Q: What does r2SCAN+rVV10 give for a substitutionally disordered alloy of Ti0.762V0.238Te2 in P-3m1?
A: The average magnitude of the local Ti spin moment (atomic spheres) is 0.08 Bohr magnetons and the average magnitude of the local V spin moment (atomic spheres) is 1.81 Bohr magnetons.

Q: What does r2SCAN give for a substitutionally disordered alloy of In0.75Mn0.25Pd3 in I4/mmm?
A: The average magnitude of the local Mn spin moment (atomic spheres) is 4.24 Bohr magnetons.

Task: estimate the r2SCAN+U result for a substitutionally disordered alloy of ZnAl0.5V1.5O4 in I41/a.
Answer: average magnitude of the local V spin moment (atomic spheres) 1.50 Bohr magnetons

Q: What does r2SCAN give for a random alloy of TaFeB in I4/mcm?
A: The average magnitude of the local Ta spin moment (atomic spheres) is 0.06 Bohr magnetons and the average magnitude of the local Fe spin moment (atomic spheres) is 2.38 Bohr magnetons.

Task: estimate the r2SCAN+U result for a substitutionally disordered alloy of Ca0.667Ni0.333Nb2O6 in Pbcn.
Answer: average magnitude of the local Ni spin moment (atomic spheres) 1.72 Bohr magnetons